Computed values

1. cubic N27 Zr26 in Fm-3m, No. 225, element: N: DFT (r2SCAN) Vzz(N) -0.46 10²¹ V/m², asymmetry parameter of the electric field gradient at the nitrogen site 0.24, CQ(¹⁴N) 0.226 MHz, upper NQR transition frequency ν_+ of ¹⁴N 0.183 MHz